Computed values

compound; symmetry; method; result
InBiBaRbO6; F-43m; DFT (r2SCAN); "largest atomic moment 0.17 μB; magnetisation 0.08 T; size of the spin polarisation at Fermi level 100 %; lead of parallel spins over the best other order 10 meV per magnetic atom"
MoCu2O5; Cmce; r2SCAN+U; "largest atomic moment 0.70 μB; magnetisation 0.00 T; lead of parallel spins over the best other order -6 meV per magnetic atom"
InCr2BS6; C2/m; r2SCAN+rVV10; "largest atomic moment 2.67 μB; magnetisation 0.00 T; lead of parallel spins over the best other order -16 meV per magnetic atom"
TiY3O6; Cmc21; r2SCAN+U; "largest atomic moment 0.64 μB; magnetisation 0.00 T; lead of parallel spins over the best other order -5 meV per magnetic atom"